Calculations on HfZrLiCuSn4 [Pmm2] with GGA-PBEsol yield a unit cell volume of 157.0 Å³ and a number of atoms in the cell of 8.